{"compound": "Cd1 S5 Sr4", "space_group": "I4/mmm, no. 139", "method": "SevenNet-l3i5+D3(BJ) (machine-learned potential)", "cell volume (20 atoms) [Å³]": 513.0}
{"compound": "H2 Na1 O4 P1", "space_group": "Fdd2, no. 43", "method": "r²SCAN", "cell volume [Å³]": 632.3, "number of formula units Z": 8}
{"compound": "Cr1 O3 Sb1", "space_group": "Pnma, no. 62", "method": "r²SCAN+U", "cell volume (Z = 4) [Å³]": 228.0}
{"compound": "As1 Ge1 Mg2 P3 Sn1", "space_group": "P1, no. 1", "method": "r²SCAN", "cell volume [Å³]": 193.1, "number of atoms in the cell": 8}
{"compound": "Mg2 O4 Re1", "space_group": "Imm2, no. 44", "method": "r²SCAN", "cell volume (Z = 4) [Å³]": 304.4}
{"compound": "Ba2 Ir1 N2 Pt1", "space_group": "Pmmm, no. 47", "method": "r²SCAN", "cell volume [Å³]": 125.0, "number of formula units Z": 1, "volume per atom [Å³]": 20.83}
{"compound": "Cs1 S2 Y1", "space_group": "R-3m, no. 166", "method": "vdW-DF3-opt2", "cell volume (hexagonal axes) [Å³]": 340.0, "number of formula units Z": 3}
{"compound": "Al1 Ga1 N2", "space_group": "Cm, no. 8", "method": "LDA", "cell volume [Å³]": 174.2, "number of formula units Z": 4}
{"compound": "N8 Pb1 Si5", "space_group": "R-3m, no. 166", "method": "GGA-PBE", "cell volume (hexagonal axes) [Å³]": 403.7, "number of atoms in the cell": 42, "volume per atom [Å³]": 9.611}
{"compound": "Mg2 Mn3 O8", "space_group": "P6_3mc, no. 186", "method": "r²SCAN+U", "cell volume (Z = 2) [Å³]": 264.9}
{"compound": "AlNi2Cu3", "space_group": "P6/mmm", "method": "r²SCAN+rVV10", "cell volume [Å³]": 74.18, "number of atoms in the cell": 6}
{"compound": "La2MgHfO6", "space_group": "P21/c", "method": "HSE06", "cell volume (20 atoms) [Å³]": 262.6}
{"compound": "Co3 N5 W1", "space_group": "P3m1, no. 156", "method": "r²SCAN", "cell volume (Z = 1) [Å³]": 86.85, "volume per atom [Å³]": 9.650}
{"compound": "Ag2 Al1 Ga1 S4", "space_group": "Ama2, no. 40", "method": "GGA-PBE", "cell volume [Å³]": 712.0, "number of atoms in the cell": 32}
{"compound": "Br3 Cd1 Cl3 Rb1 Sb1", "space_group": "P1, no. 1", "method": "r²SCAN", "cell volume (Z = 1) [Å³]": 318.0, "volume per atom [Å³]": 35.34}
{"compound": "Cu1 Pt2 Ti1", "space_group": "P4/mmm, no. 123", "method": "r²SCAN+rVV10", "cell volume [Å³]": 56.72, "number of formula units Z": 1}